At the r²SCAN level, ordered Ta₀.₅Nb₀.₅ in Cmmm shows a crystal density of 12.60 g/cm3, a formation energy ΔEcp relative to the most competing phases of 9 meV per atom, a cohesive energy (E_coh) of 7.19 eV atom⁻¹ and a D(EF) of 1.34 per eV per atom.

According to PBEsol, SnPbZn₂Rb₄ in Amm2 has a B0 of 14 GPa.

According to r²SCAN with HSE06 band edges, a strontium vacancy in Ruddlesden-Popper HfSr₂O₄ in I4/mmm (remark: further charges may be stable; The perfect crystal gains by a distortion that a defect or a carrier set off in another calculation, so it is probably unstable at 0 K, and these numbers are for the undistorted form) has an emission FWHM at room temperature for electron capture in charge state -1 of 0.70 eV.

According to r²SCAN+rVV10, Bi(0001)/InF₃(011̄2) (remark: this method failed a lab check: work of separation) has a separation work of 0.286 J m-2.

According to r²SCAN+U, SnPuAgCl₆ in P3̄1c has an average volume per atom of 28.8 A^3/atom.

At the r²SCAN+rVV10 level, ordered SnSe₀.₂₅S₀.₇₅ in Pm (at T = 300 K) shows a phonon thermal conductivity (κph) of 1.9 W m⁻¹ K⁻¹, a phonon thermal conductivity of the isotopically pure crystal of 2.0 W m⁻¹ K⁻¹, a polycrystalline lattice thermal conductivity (100 nm grain size) of 1.5 W m⁻¹ K⁻¹, a thermal diffusivity of the lattice of 1.2 mm²/s, a ρc_v of 1.57 MJ/(m³ K) and a heat-capacity-weighted relative anharmonic linewidth (% of phonon frequency) of 2.2.

According to HSE06, C₁₆H₁₇ClO₄ in P1̄ has a calculated minimum vertical gap between the valence and conduction bands of 4.50 eV and a calculated Eg^SOC of 4.50 eV.

At the r²SCAN+U+rVV10 level, CoAgNaBr₄ in I4̄ shows a magnetic polarization J of 0.17 T.